{"formula": "rhombohedral LiSc2NbO6", "sg": "R3", "xc": "DFT-LDA", "unit cell volume (hexagonal axes) [Å³]": 329.1, "number of atoms in the cell": 30}